1. NbPtSe<sub>3</sub>Te (No. 156): LAK density of states within about 0.4 eV of the Fermi energy 0.331 states/eV per atom
2. YPdGa4 (Cmcm): r2SCAN meta-GGA ħω_p (intraband, unscreened) 4.60 eV, lowest unscreened intraband plasma energy over electric-field directions 3.65 eV, lowest plasmon frequency 14.15 eV, plasmonic quality factor −ε<sub>1</sub>/ε<sub>2</sub> at 633 nm 0.25, solar absorptance of an opaque sample 34 %, visible light transmittance of a 10 nm film 15 %
3. C<sub>7</sub>H<sub>4</sub>Ag<sub>2</sub>O<sub>6</sub>S (No. 15): r2SCAN+rVV10 electron effective mass m* 3.90 mₑ
4. C2/c NdB3O6(10-1) on P21/c Bi2O3(10-1): r2SCAN+rVV10 work of separation (WoS) 0.565 J m⁻², minimum interfacial distance 2.43 Å, interfacial dipole 0.484 eV
5. As<sub>2</sub>Se<sub>2</sub>S (No. 12): r2SCAN+rVV10 vibrational contribution to the free energy at 50 K 27 meV per atom, vibrational contribution to the free energy at 100 K 21 meV per atom, vibrational contribution to the free energy at 200 K -2 meV per atom, vibrational contribution to the free energy at 298 K -37 meV per atom, vibrational contribution to the free energy at 600 K -186 meV per atom, vibrational contribution to the free energy at 1000 K -443 meV per atom
6. LaCrF7 (P21/c): r2SCAN+U shortest Cr–F bond length 1.80 Å, shortest La–F bond length 2.31 Å
7. Ba<sub>3</sub>Al<sub>2</sub>Bi<sub>4</sub> (No. 15): r2SCAN+rVV10 shifted to the HSE06 gap n<sub>∞</sub> 3.57, electronic part of the relative permittivity (ε<sub>el</sub>) 12.7, optical constant n at 589 nm 4.07, long-wavelength Δn 0.192, optical anisotropy Δn (589 nm) 0.472, photon energy hν at the 1 per micron onset of direct absorption 1.18 eV
8. Y3CoRu2 (P4/mmm): r2SCAN meta-GGA ρλ along the worst axis 53.5 ×10⁻¹⁶ Ω m²
9. Mg2HfTi (R3m): r2SCAN meta-GGA L* (CIELAB colour) 89, a* coordinate in CIELAB color space -5, CIELAB b* 5, metric chroma C*<sub>ab</sub> 7
10. MnFe<sub>7</sub> (No. 229): r2SCAN meta-GGA shear elastic modulus 82 GPa
11. Mn3Co4Al (I4/mmm): r2SCAN meta-GGA volume 11.4 Å^3/atom
12. Na<sub>3</sub>Mn<sub>2</sub>PaTe<sub>6</sub> (No. 12): r2SCAN+rVV10 hole effective mass along b 0.78 mₑ, hole effective mass at 10° from [101] 0.88 mₑ, hole effective mass at 14° from [10−1] 6.3 mₑ
13. MnSc<sub>3</sub>O<sub>7</sub> (No. 4): r2SCAN+U energy above the convex hull 97 meV per atom, density 4.27 g/cc
14. NaSr2Si2PN6 (P21/c): DFT (PBEsol) bulk modulus K 86 GPa
15. Zr<sub>3</sub>RhPd<sub>2</sub> (No. 65): r2SCAN meta-GGA ρλ along the worst axis 14.5 ×10⁻¹⁶ Ω m²
16. GaAl3N4 (Cm): r2SCAN meta-GGA α<sub>V</sub>/3 at room temperature 3.3 ×10⁻⁶ K⁻¹, average linear thermal expansion coefficient between 300 and 1000 K 5.0 ×10⁻⁶ K⁻¹, fully quasi-harmonic thermal expansion coefficient at room temperature 3.3 ×10⁻⁶ K⁻¹, average Gruneisen parameter at room temperature 0.81, rate of pressure rise with temperature at constant volume at room temperature 2.0 MPa/K, zero-point volume expansion 0.78 % of volume
17. SrAg<sub>3</sub>Zn<sub>2</sub> (No. 63): r2SCAN meta-GGA strontium 4d density of states at the Fermi energy per eV per strontium atom 0.65, silver 4d density of states at the Fermi energy per eV per silver atom 0.035, zinc 3d density of states at the Fermi energy per eV per zinc atom 0.007
18. ZnRhF<sub>6</sub> (No. 148): HSE06 hybrid DFT total magnetic moment per atom 0.12 μ_B/atom
19. WSTe (No. 10): r2SCAN+rVV10 average distance from the W site to the atoms in its nearest-neighbour shell 2.421 Å
20. BaCo<sub>6</sub>As<sub>4</sub> (No. 139): r2SCAN meta-GGA (remark: metallic, and in good metals electrons carry most of the heat) K/μ 1.84, longitudinal wave speed c<sub>L</sub> 5.22 km/s, transverse speed of sound 2.93 km/s, Debye sound velocity v<sub>D</sub> 3.26 km/s, Debye temperature 389 K, glass limit of κ<sub>lat</sub> 0.99 W/m-K
21. LiPd(IO<sub>3</sub>)<sub>4</sub> (No. 2): r2SCAN+rVV10 total magnetic moment per atom 0.00 μ_B/atom
22. TeCl (No. 2): r2SCAN+D3(BJ) m<sub>h</sub>* (harmonic average over directions) 1.778 mₑ
23. Ba<sub>2</sub>Sb<sub>2</sub>O<sub>7</sub> (No. 74): r2SCAN meta-GGA rms displacement u<sub>rms</sub> of Ba along [100] at T = 298 K 0.075 Å, r.m.s. amplitude of vibration of barium parallel to the b axis at 298 K 0.084 Å, r.m.s. amplitude of thermal vibration of Ba along the c-axis at T = 298 K 0.114 Å, rms displacement u<sub>rms</sub> of Sb along [100] at T = 298 K 0.055 Å, r.m.s. amplitude of vibration of antimony parallel to the b axis at 298 K 0.055 Å, r.m.s. amplitude of thermal vibration of Sb along the c-axis at T = 298 K 0.055 Å
24. AlAsSSe<sub>3</sub> (No. 1): SCAN (remark: doubtful: it includes the strain energy of another functional's geometry) enthalpy of formation -0.43 eV atom⁻¹
25. Tl<sub>2</sub>PbMo<sub>2</sub>O<sub>8</sub> (No. 166), p-type carriers: r2SCAN + spin-orbit coupling Seebeck coefficient at room temperature and a carrier concentration of 1e+18 cm⁻³ 732 μV K⁻¹, Seebeck coefficient at room temperature and a carrier concentration of 1e+19 cm⁻³ 534 μV K⁻¹, Seebeck coefficient at room temperature and a carrier concentration of 1e+20 cm⁻³ 338 μV K⁻¹, Seebeck coefficient at room temperature and a carrier concentration of 1e+21 cm⁻³ 150 μV K⁻¹
26. Ta<sub>2</sub>NiAs (No. 11), (11-2) surface plane, nonmagnetic calculation: r2SCAN meta-GGA surface formation energy 1.81 J m⁻²
27. γ-BaAlF<sub>5</sub> (No. 4): r2SCAN meta-GGA largest component of the Pockels tensor 1.86 pm/V, (n³r)_max 6.17 pm/V, maximum electro-optic figure of merit n³r/ε (ε along the field) 0.61 pm/V
28. Ca<sub>2</sub>TeSe<sub>2</sub> (No. 139), cell parameters taken from Ba<sub>2</sub>TeSe<sub>2</sub>: DFT-LDA onset of the high-absorption region (α ≥ 10/μm) 2.103 eV, reflectivity at 589 nm 35.36 %, optical constant n at 589 nm 3.873, k (589 nm) 0.470, optical constant n at 193 nm 1.094, k (193 nm) 1.597
29. Cd<sub>4</sub>Hg<sub>4</sub>S<sub>7</sub>Se (No. 156): r2SCAN-L (remark: doubtful: it includes the strain energy of another functional's geometry) enthalpy of formation -0.46 eV atom⁻¹
30. BaCrF<sub>4</sub> (No. 12): r2SCAN+U volume 17.6 Å^3/atom
31. V<sub>4</sub>CuTe<sub>8</sub> (No. 216): PET-OMat-S (machine-learned potential) isotropic aggregate V<sub>P</sub> 3.513 km/s, polycrystalline shear wave velocity 2.046 km/s, Θ<sub>D</sub> (elastic) 230.2 K
32. Ti<sub>2</sub>VO<sub>2</sub>(PO<sub>4</sub>)<sub>2</sub> (No. 14): HSE06 hybrid DFT electronic part of the relative permittivity (ε<sub>el</sub>) 4.16, optical refractive index 2.04, double refraction 0.196, sub-bandgap reflectance 0.117, high-frequency polarizability α<sub>∞</sub> 21.5 Å³ per formula unit